DFT results

With r2SCAN, we obtain for SnPt4La6 in Cmcm, No. 63 a net moment of 0.6 μB/formula unit.
With r2SCAN, we obtain for Ba2CrNpO6 in P4/mbm a net moment of 0.00 μB/formula unit.
With LDA+U, we obtain for K2H4CoS2O10 in P-1, No. 2 (remark: another spin order may be lower) a net moment of 3.00 μB/formula unit.
With r2SCAN, we obtain for NbNiO4 in I41md, No. 109 a net moment of 1.00 μB/formula unit.
Calculations on L21 GaCo2Zr with rev-vdW-DF2+SOC (remark: other calculations of this phase find no net moment) yield a net moment of 0.97 μB/formula unit.
Calculations on Pd2Fe5Mn in Pmmm, No. 47 with BLYP (remark: another spin order may be lower) yield a net moment of 18.12 μB/formula unit.
Calculations on Pt2InSe3 in P-3m1 with r²SCAN+rVV10 yield a net moment of 0.00 μB/formula unit.
Calculations on LiSi2N3 in Cmc21, No. 36 with r2SCAN yield a net moment of 0.00 μB/formula unit.
Calculations on GaMnIr2 in P4/mmm, No. 123 with optB86b-vdW (remark: other calculations of this phase find no net moment) yield a net moment of 4.15 μB/formula unit.
Calculations on Eu2MgReO6 in P21/c with r2SCAN yield a net moment of 15.0 μB/formula unit.
Calculations on Bi2NiO6 in P42/mnm, No. 136 with HSE06 (remark: doubtful; other calculations of this phase find no net moment) yield a net moment of 1.94 μB/formula unit.
Calculations on Ir3Cr in Pm-3m, No. 221 with r2SCAN yield a net moment of 1.39 μB/formula unit.
Calculations on Nb6Sc5MgO24 in P-1, No. 2 with r2SCAN yield a net moment of 0.00 μB/formula unit.
With HSE06, we obtain for PtFe2Mn3 in P3m1, No. 156 (remark: not the ground state) a net moment of 19.22 μB/formula unit.
Calculations on Mg2EuH6 in P4/mmm, No. 123 with r2SCAN (remark: the magnetic order is undecided) yield a net moment of 7.00 μB/formula unit.
With PBEsol+SOC, we obtain for VMg2I6 in P-31m, No. 162 (remark: other calculations of this phase find no net moment) a net moment of 3.00 μB/formula unit.
With LDA, we obtain for UPS in I4/mmm, No. 139 a net moment of 1.52 μB/formula unit.
Calculations on Sn5Ru2Sc10 in Cm, No. 8 with r2SCAN yield a net moment of 0.00 μB/formula unit.
With r²SCAN+rVV10, we obtain for Hg5Pd3Te in I-4m2, No. 119 a net moment of 0.00 μB/formula unit.
Calculations on LaMnO3 in Pnma with HSE06 yield a net moment of 0.00 μB/formula unit.
Calculations on TaCoO3 in R-3, No. 148 with PBEsol (remark: another spin order may be lower) yield a net moment of 2.0 μB/formula unit.
With PBE, we obtain for D03 GaFe3 a net moment of 6.82 μB/formula unit.
With r²SCAN0, we obtain for CuFeS2 in I-42d (remark: in its own antiferromagnetic order) a net moment of 0.00 μB/formula unit.
With r2SCAN, we obtain for Ba2Mg4Ni6Cu3 in R-3m a net moment of 0.00 μB/formula unit.